Compound  Symmetry  Theory  Remark  Result
Ba4SbTe2Cl  I4/mmm, tetragonal  r²SCAN+D3(BJ)-ATM  -  conventional cell volume 670.1 Å³; number of atoms in the cell 16
TiZrHf2O8  P-4m2, tetragonal  rSCAN  -  conventional cell volume 159.7 Å³; number of formula units Z 1
ordered PtS0.5Se1.5  C2/m, monoclinic  PBE+D3(BJ)  -  conventional cell volume (24 atoms) 461.9 Å³
InGaPAs  Pmm2, orthorhombic  HSE06  -  conventional cell volume 96.53 Å³; number of formula units Z 1; volume per atom 24.13 Å³
Mo5Ta4  Fmmm, orthorhombic  PET-OMat-S (machine-learned potential)  -  conventional cell volume (36 atoms) 603.6 Å³; volume per atom 16.77 Å³
B2 LaMg  Pm-3m  PBE  -  conventional cell volume (2 atoms) 62.17 Å³
BeF2  I-4, tetragonal  PBEsol  -  conventional cell volume (30 atoms) 574.2 Å³
Ca2SiO4  Pna21, orthorhombic  r2SCAN  -  conventional cell volume 361.5 Å³; number of formula units Z 4
In3Rh2Fe  P4/mmm, tetragonal  PET-OMat-S (machine-learned potential)  not the ground state  conventional cell volume (6 atoms) 100.3 Å³
AlScGeSe  I-4m2, tetragonal  PBEsol  -  conventional cell volume 316.1 Å³; number of formula units Z 4
TaOBr3  C2/m  r²SCAN+D3(BJ)  -  conventional cell volume 494.8 Å³; number of formula units Z 4
Mo3V4Ti  P4/mmm, tetragonal  SCAN  -  conventional cell volume 114.8 Å³; number of formula units Z 1
VAlGaO4  Imma, orthorhombic  r²SCAN+U  -  conventional cell volume (Z = 4) 279.7 Å³; volume per atom 9.990 Å³
Ga5Pd  I4/mcm, tetragonal  r2SCAN  -  conventional cell volume (24 atoms) 410.4 Å³
PtPdCo  P3m1, trigonal  MACE-MPA-0 (machine-learned potential)  -  conventional cell volume 43.02 Å³; number of formula units Z 1
C11b MoGe2  -  r2SCAN  -  conventional cell volume (Z = 2) 90.24 Å³